Simulation summary

Task: estimate the HSE06 result for Fe3Pt4Ni (I4/mmm) (remark: doubtful: the cells may be in different spin or electronic states, so their differences needn't come from the stated change; another spin order may be lower).
Answer: magnetic moment 12.78 μB per formula unit

Task: estimate the PBE0 result for Na4SnO4 (P-1).
Answer: magnetic moment 0.00 μB per formula unit

Q: What does HSE06 give for BaMgTe$_2$O$_7$ (Ama2)?
A: The magnetic moment is 0.00 μB per formula unit.

Task: estimate the r2SCAN+U result for Sr$_7$V$_2$O$_{10}$ (I4/mmm).
Answer: magnetic moment 0.00 μB per formula unit

Task: estimate the PBE+U result for Ag2NiCrF7 (Imma).
Answer: magnetic moment 5.00 μB per formula unit

Task: estimate the r²SCAN result for CuHgSe$_2$ (I$\bar{4}$2d).
Answer: magnetic moment 0.00 μB per formula unit

Q: What does r²SCAN give for BaPb (Cmcm)?
A: The magnetic moment is 0.00 μB per formula unit.

Task: estimate the r2SCAN+U result for FeOF (P2/m).
Answer: magnetic moment 0.00 μB per formula unit

Task: estimate the PBEsol result for Ti$_4$TaCo$_5$ (P4/mmm).
Answer: magnetic moment 1.84 μB per formula unit

Task: estimate the HSE06 result for NiZrS2 (P3m1).
Answer: magnetic moment 0.00 μB per formula unit

Task: estimate the r²SCAN result for SrZnMnF$_7$ (C2) (remark: another spin order may be lower).
Answer: magnetic moment 4.0 μB per formula unit

Q: What does r²SCAN give for Pb$_2$SiSe$_4$ (P2/c)?
A: The magnetic moment is 0.00 μB per formula unit.